Computed values

compound; space group; system; functional; result; measured
In2SrBa2As4; C2/m, #12; hole transport; HSE06+SOC; highest power factor normalised by the relaxation time at 300 K with a Seebeck coefficient of magnitude no less than 100 microvolts per K 6.7 ×10¹⁰ W/(m K² s); -
orthorhombic potassium calcium fluoride; Pnma, #62; -; r2SCAN+SOC; "spin splitting ΔE_VB 0.00 meV; linear spin-splitting coefficient for holes 0.00 eV Å; conduction-electron spin splitting 0.00 meV; linear spin-splitting coefficient of the conduction band 0.00 eV Å"; -
Co2FeMnSi2; P21/c, #14; 2 + 2 superlattice; GGA-PBEsol; "density 7.047 g/cc; mean distance to the closest neighbouring atom 2.285 Å; length of lattice vector a 7.170 Å; b-axis lattice constant 6.757 Å; unit-cell parameter c 5.542 Å; interaxial angle β in the conventional cell 90.16 °"; -
WVNb14; P4/mmm, #123; -; r²SCAN; "Nb 4d partial density of states at the Fermi level per eV per Nb atom 0.99; V 3d partial density of states at the Fermi level per eV per V atom 0.92; W 5d partial density of states at the Fermi level per eV per W atom 0.79"; -
Ag3TaTe2Se2; Cmm2; electrons; r2SCAN+SOC; "Seebeck coefficient at 900 K and a carrier concentration of 1e+18 cm⁻³ -725 uV/K; Seebeck coefficient at 900 K and a carrier concentration of 1e+19 cm⁻³ -530 uV/K; Seebeck coefficient at 900 K and a carrier concentration of 1e+20 cm⁻³ -332 uV/K; Seebeck coefficient at 900 K and a carrier concentration of 1e+21 cm⁻³ -139 uV/K"; -
AlIn2Ti3; P4/mmm, #123; -; r²SCAN; volume 18.1 Å3/atom; -
Co2Si; Pnma; -; revTPSS; E_form -0.54 eV per atom; formation enthalpy = -27.6 kcal/mol (298 K, listed as formation energy)
Te in place of N at the interface of Al0.25Ga0.75N on GaN(0001); -; 2.85×10¹⁴ per cm²; r²SCAN; "substitutional impurity energy on the nitrogen site in the bulk region of GaN, referenced to the principal interface site 0.02 eV; ΔE (replacing N in GaN atomic layer 6, with respect to the main interface site) 0.02 eV; E(N site, 4th atomic layer of GaN) − E(main interface site) 0.00 eV; energy difference ΔE (N site in the 2nd GaN atomic plane minus main interfacial site) 0.04 eV; impurity energy on the N sublattice in the first atomic plane of Al0.25Ga0.75N, referenced to the principal interfacial site 0.08 eV; substitutional impurity energy on the nitrogen site in the bulk region of Al0.25Ga0.75N, referenced to the principal interface site 0.29 eV"; -
Cu2SiSe3; Cc; -; HSE; "calculated lowest direct bandgap 1.40 eV; calculated band gap including spin-orbit coupling 1.36 eV"; -
BaAgAsS3; P21/c; -; r2SCAN+rVV10; E_form -0.98 eV per atom; -
gallium oxide (Ga2O3); P63/mmc, #194; -; MACE-MPA-0+D3(BJ) (machine-learned potential); "modulus of rigidity (Hill average) 76.74 GPa; Hill-averaged Young's modulus 203.0 GPa; elastic constant C11 299.1 GPa; elastic constant C12 203.0 GPa; elastic constant C13 104.8 GPa; elastic constant C33 304.3 GPa"; Ga2O3 (β, C2/m): shear modulus = 88 GPa (single crystal), Young's modulus = 261 GPa (single crystal, nanomechanical resonators)
AgScSe2; P212121; -; r²SCAN; highest LO frequency of the IR-active modes 277 1/cm; -
Sn2Mg; Fddd, #70; -; r²SCAN; "Mg-site V_zz 0.30 ×10²¹ V/m²; η_Q(Mg) 0.82; magnitude of e²qQ/h at the Mg site 1.44 MHz; highest-frequency Mg NQR line 0.391 MHz; Sn-site V_zz 5.96 ×10²¹ V/m²; η_Q(Sn) 0.50"; -
Ni2ThH2; P6/mmm, #191; -; r²SCAN; "spectral reflectance R(λ) at 450 nm 53 %; spectral reflectance R(λ) at 550 nm 61 %; spectral reflectance R(λ) at 633 nm 63 %; spectral reflectance R(λ) at 650 nm 64 %"; -
ZnCN2; R-3m; -; r²SCAN; "Pugh's ratio B/G 3.69; longitudinal speed of sound 6.40 km/s; S-wave velocity V_S 2.85 km/s; average elastic wave velocity v_m 3.22 km/s; Debye temperature θ_D 437 K; minimum phonon thermal conductivity 1.4 W/m-K"; -
Cd3BeS4; P-43m, #215; +1% biaxial strain in the (001) plane; r2SCAN+D3(BJ)-ATM; "softest optical mode frequency at q = 0 (negative if unstable) 55.53 1/cm; average electronic part of the relative permittivity 5.430; zero-frequency electronic refractive index (directional average) 2.330; n_e − n_o -0.015"; -
Ti2Ga on GaP(001); -; -; r²SCAN; specific interfacial energy 0.04 J m-2; -
GaAs/In0.25Al0.4375Ga0.3125As0.5P0.5 on GaAs(001); -; -; HSE06+SOC; "conduction band offset E_c(In0.25Al0.4375Ga0.3125As0.5P0.5) − E_c(GaAs) 0.241 eV; valence band offset E_v(GaAs) − E_v(In0.25Al0.4375Ga0.3125As0.5P0.5) 0.445 eV; calculated band gap E_g of GaAs 1.304 eV; calculated band gap E_g of In0.25Al0.4375Ga0.3125As0.5P0.5 1.990 eV"; -
Sn2InNaF8; P2/m, #10; -; HSE; calculated band gap 3.95 eV; -
FeKBr3; Pnma, #62; -; r2SCAN+U+rVV10; effective mass of electrons along the crystallographic b axis 10 m0; -
Li2SiWO6; R-3, #148; R-3 order with 100% unlike pairs; r²SCAN; E_form -2.47 eV per atom; -
2H-WSe2; P63/mmc; -; r²SCAN; "length of lattice vector a 3.314 Å; unit-cell parameter c 13.721 Å"; a = 3.282, c = 12.937 Å (2H)
SnCs2Te4; Pnma, #62; -; r2SCAN+SOC; "spin splitting ΔE_VB 0.00 meV; linear spin-splitting coefficient for holes 0.00 eV Å; conduction-electron spin splitting 0.00 meV; linear spin-splitting coefficient of the conduction band 0.00 eV Å"; -
Al2CuY; R-3m, #166; -; r²SCAN; "absorptive part of the interband relative permittivity at 3 eV 16; absorptive part of the interband relative permittivity at 5 eV 7.9"; -